When Mn2CaP2 (I4/mmm) is calculated with r2SCAN meta-GGA, the total magnetic moment is 0.00 μB per formula unit. When BiIn3Rh6S4 (P2/m) is calculated with HSE06 hybrid DFT, the total magnetic moment is 0.00 μB per formula unit. We ran r2SCAN+U on Ba2Ni3O8 (R-3m) and found that its total magnetic moment is 0.00 μB per formula unit. We ran DFT (PBE) on AgSr4Li3 (Im-3m) and found that its total magnetic moment is 0.00 μB per formula unit.